DFT results

PBEsol run on NbSbO5 (Cmc21, no. 36) finished: conventional cell volume (Z = 4) = 398.1 Å³
PET-OMAD-S (machine-learned potential) run on Ca2GaSn (Amm2, no. 38) finished: conventional cell volume (Z = 2) = 219.3 Å³, volume per atom = 27.41 Å³
r2SCAN run on La2In8Sn (P4/mmm) finished: conventional cell volume = 309.3 Å³, number of atoms in the cell = 11
r2SCAN run on KBaCa2Sb2F (P4/nmm) finished: conventional cell volume (14 atoms) = 467.2 Å³, volume per atom = 33.37 Å³
PBEsol run on Ta2MoCd (Fm-3m, no. 225) finished: conventional cell volume = 277.3 Å³, number of atoms in the cell = 16, volume per atom = 17.33 Å³
PET-MAD-S 1.6 (machine-learned potential) run on Sc4In3YN8 (Pm) finished: conventional cell volume = 195.0 Å³, number of atoms in the cell = 16
PBE run on RbY(TeO3)2 (Pnma, no. 62) finished: conventional cell volume (40 atoms) = 778.4 Å³
r2SCAN run on NbRuSi (Pnma, no. 62) finished: conventional cell volume (12 atoms) = 177.0 Å³
r2SCAN run on CaHfO (Pmmn) finished: conventional cell volume (78 atoms) = 1313 Å³, volume per atom = 16.83 Å³
SCAN run on RuCoNiAl3 (P3m1, no. 156) finished: conventional cell volume (6 atoms) = 71.59 Å³
revPBE run on MgCd5Te6 (P3m1, no. 156) finished: conventional cell volume (12 atoms) = 452.3 Å³
PBEsol run on ZrTiIr (Imma) finished: conventional cell volume (12 atoms) = 204.6 Å³
PBE run on beta-Sn3N4 finished: conventional cell volume (Z = 2) = 240.0 Å³, volume per atom = 17.14 Å³
HSEsol run on Ti3Os (Immm, no. 71) finished: conventional cell volume (Z = 2) = 122.7 Å³, volume per atom = 15.33 Å³
PBEsol run on BaSrZr2Te6 (P-6m2, no. 187) finished: conventional cell volume = 325.7 Å³, number of formula units Z = 1
r2SCAN run on ZrTaAl4 (F-43m, no. 216) finished: conventional cell volume = 396.2 Å³, number of atoms in the cell = 24
PET-OMAD-S (machine-learned potential) run on beta-cristobalite SiO2 (I-42d, no. 122) finished: conventional cell volume (12 atoms) = 183.3 Å³
PBEsol run on Ti5Mg3 (Cmmm, no. 65) finished: conventional cell volume = 287.4 Å³, number of formula units Z = 2, volume per atom = 17.96 Å³
PBEsol run on HgTe (P63mc, no. 186) finished: conventional cell volume (Z = 6) = 414.9 Å³, volume per atom = 34.58 Å³
r2SCAN run on RuAsS (P21) finished: conventional cell volume = 195.5 Å³, number of atoms in the cell = 12
r²SCAN+rVV10 run on Hf3Cl10 (Cm) finished: conventional cell volume (26 atoms) = 657.3 Å³
PBE run on ScNb (R-3m) finished: conventional cell volume (hexagonal axes, 6 atoms) = 122.6 Å³
MACE-MPA-0 (machine-learned potential) run on Lu6CN2 (C2/m, no. 12) finished: conventional cell volume (Z = 2) = 349.4 Å³
PBEsol run on CdB2GeO6 (R-3, no. 148) finished: conventional cell volume (hexagonal axes) = 291.9 Å³, number of formula units Z = 3, volume per atom = 9.731 Å³
AM05 run on PtPdGeSi (P21/m, no. 11) finished: conventional cell volume (8 atoms) = 123.8 Å³, volume per atom = 15.47 Å³
PET-OMat-S+D3(BJ) (machine-learned potential) run on rhombohedral WS2 finished: conventional cell volume (hexagonal axes) = 158.6 Å³, number of formula units Z = 3
r²SCAN+U run on BaCu4O4 (P4/nbm, no. 125) finished: conventional cell volume (18 atoms) = 264.1 Å³, volume per atom = 14.67 Å³
AM05 run on half-Heusler LuNiSb finished: conventional cell volume (Z = 4) = 235.3 Å³, volume per atom = 19.61 Å³
r²SCAN+D3(BJ) run on InGaGe2O7 (Imma) finished: conventional cell volume (44 atoms) = 437.6 Å³
r2SCAN run on Fe2NiSi (P4/mmm, no. 123) finished: conventional cell volume = 44.85 Å³, number of formula units Z = 1
r²SCANh run on NaCaBe2(BO3)2F (Cc, no. 9) finished: conventional cell volume = 521.0 Å³, number of formula units Z = 4
PET-OMat-S (machine-learned potential) run on TaWMo4RuIr (Pmm2, no. 25) finished: conventional cell volume = 126.4 Å³, number of atoms in the cell = 8